Calculated properties

K3NaP2O6F2 in P-3m1 by r2SCAN => energy above hull 0.0 meV/atom, cohesive energy 4.70 eV/atom, density 2.67 g/cm³
YTeI in Pmmn by r²SCAN+rVV10 => bulk modulus 22 GPa
cubic HgF2(110) covered by tetragonal AgIn5Se8(001) by r²SCAN+rVV10 => work of separation 0.613 J/m², shortest distance across 2.10 Å, interface dipole -0.411 eV
Li2MgSi in P-43m, interstitial Si, in the growth that favours it most by r²SCAN with HSE06 band edges (remark: further charges may be stable) => formation energy with Fermi level in mid gap 3.08 eV
BaHf on amorphous HfSiO4 by r2SCAN (remark: a learned potential made the glass) => work function of the parted electrode 2.32 eV
Pb4Ga4GeS12 in P-42_1c by r2SCAN => hole mass (in the ab plane) 18 m_e, hole mass (along c) 3.7 m_e
BeCr2O4 (beryllium chromite) in Pnma by r²SCAN+U => mean Bader charge (Be) 1.75 e, mean Bader charge (Cr) 1.88 e, mean Bader charge (O) -1.38 e
Sc5Co2Zn in I4/mcm by r2SCAN => quadrupole coupling size (Zn) 4.23 MHz, highest NQR line (Zn) 1.24 MHz